{"formula": "CdAl4SbAsP2Se", "sg": "Pm", "xc": "DFT-PBEsol", "cell volume (20 atoms) [Å³]": 477.3}
{"formula": "Li6TaNbO8", "sg": "P2, monoclinic", "xc": "DFT-r2SCAN", "unit cell volume [Å³]": 148.8, "number of atoms in the cell": 16}
{"formula": "ScAgIn2", "sg": "Fm-3m, cubic", "xc": "DFT-PBEsol", "volume of the unit cell (16 atoms) [Å³]": 328.0}
{"formula": "A15 V3Sn", "sg": "Pm-3n", "xc": "B3LYP", "volume of the conventional unit cell (8 atoms) [Å³]": 134.7}
{"formula": "Tl2CdGeTe4", "sg": "I-42m, tetragonal", "xc": "HSE06+D3", "unit cell volume (Z = 2) [Å³]": 473.8}
{"formula": "CsUTiTe5", "sg": "Pmma, orthorhombic", "xc": "DFT-r2SCAN", "cell volume [Å³]": 561.3, "number of formula units Z": 2}
{"formula": "Mn3Pd6Sn", "sg": "C2/m, monoclinic", "xc": "DFT-r2SCAN", "unit cell volume [Å³]": 612.8, "number of formula units Z": 4}
{"formula": "AgNi2Ga", "sg": "P4/mmm, tetragonal", "xc": "optB88-vdW", "unit-cell volume [Å³]": 53.63, "number of atoms in the cell": 4}
{"formula": "Cd3Se2Te", "sg": "I-4m2, tetragonal", "xc": "DFT-r2SCAN", "cell volume V (12 atoms) [Å³]": 371.1}
{"formula": "CrV2W3O17", "sg": "P1, triclinic", "xc": "r2SCAN+rVV10", "conventional cell volume (Z = 2) [Å³]": 588.3}
{"formula": "Na3LiCl4", "sg": "Pm-3m, cubic", "xc": "rev-vdW-DF2", "unit cell volume [Å³]": 171.0, "number of formula units Z": 1}
{"formula": "Ga2TeSe2", "sg": "I4_1md, tetragonal", "xc": "r2SCAN+rVV10", "volume of the conventional unit cell [Å³]": 566.6, "number of formula units Z": 4, "volume per atom [Å³]": 28.33}
{"formula": "Li2HgSn", "sg": "F-43m, cubic", "xc": "DFT-r2SCAN", "cell volume V [Å³]": 309.0, "number of atoms in the cell": 16, "volume per atom [Å³]": 19.31}
{"formula": "Ti6Al2O", "sg": "Fm-3m, cubic", "xc": "DFT-PBEsol", "unit cell volume [Å³]": 528.1, "number of atoms in the cell": 36, "volume per atom [Å³]": 14.67}
{"formula": "Si2CGe", "sg": "P-4m2, tetragonal", "xc": "DFT-PBEsol", "unit cell volume [Å³]": 59.51, "number of formula units Z": 1}
{"formula": "Ti3PtB4", "sg": "Pmmm, orthorhombic", "xc": "SG4", "unit-cell volume (Z = 1) [Å³]": 80.66}
{"formula": "MgCdZn4S4Se2", "sg": "C222", "xc": "PET-OMat-S (machine-learned potential)", "unit cell volume (Z = 2) [Å³]": 546.0, "volume per atom [Å³]": 22.75}
{"formula": "TiFeO4", "sg": "C222, orthorhombic", "xc": "PET-OMat-S (machine-learned potential)", "conventional cell volume [Å³]": 140.0, "number of formula units Z": 2, "volume per atom [Å³]": 11.66}
{"formula": "vanadium(IV) oxide (VO2)", "sg": "I4_1/amd, tetragonal", "xc": "DFT-PBEsol", "remark": "doubtful", "cell volume V (12 atoms) [Å³]": 128.7}
{"formula": "Na3CuFe2O6", "sg": "C2/m, monoclinic", "xc": "r2SCAN+U", "unit cell volume [Å³]": 250.3, "number of atoms in the cell": 24}
{"formula": "Tb6FeBi2", "sg": "P-62m, hexagonal", "xc": "PET-OMat-S (machine-learned potential)", "cell volume (Z = 1) [Å³]": 253.9, "volume per atom [Å³]": 28.21}
{"formula": "α-V2O5", "sg": "Pmmn", "xc": "r2SCAN+rVV10", "cell volume (Z = 2) [Å³]": 172.6}
{"formula": "Si3B4", "sg": "P-1, triclinic", "xc": "DFT-r2SCAN", "unit cell volume [Å³]": 541.8, "number of atoms in the cell": 42}
{"formula": "antifluorite dimagnesium germanide", "sg": "Fm-3m, cubic", "xc": "PET-OMAD-S (machine-learned potential)", "cell volume (Z = 4) [Å³]": 257.1}
{"formula": "rock-salt hafnium(IV) carbide", "xc": "DFT-PBE", "volume of the conventional unit cell (Z = 4) [Å³]": 100.4}
{"formula": "MnAs2O6", "sg": "P-31m", "xc": "DFT-r2SCAN", "conventional cell volume (Z = 1) [Å³]": 93.96}
{"formula": "copper aluminum selenide (CuAlSe2)", "sg": "P4_2/m, tetragonal", "xc": "PET-MAD-S 1.6 (machine-learned potential)", "cell volume (Z = 2) [Å³]": 208.3}
{"formula": "CsAuO", "sg": "I4/mmm", "xc": "DFT-PBEsol", "volume of the unit cell (24 atoms) [Å³]": 625.7}
{"formula": "Sn5S4Se6", "sg": "C2/m, monoclinic", "xc": "r2SCAN+D3(BJ)", "cell volume (30 atoms) [Å³]": 749.7}
{"formula": "Li2AgPuBr8", "sg": "P-1, triclinic", "xc": "r2SCAN+U", "conventional cell volume (Z = 1) [Å³]": 364.8}
{"formula": "RuMo", "sg": "P-6m2, hexagonal", "xc": "DFT-r2SCAN", "volume of the unit cell [Å³]": 29.13, "number of formula units Z": 1, "volume per atom [Å³]": 14.57}
{"formula": "Y3Cu2Ga7", "sg": "R-3m, rhombohedral", "xc": "DFT-r2SCAN", "volume of the unit cell (hexagonal axes, 36 atoms) [Å³]": 637.6}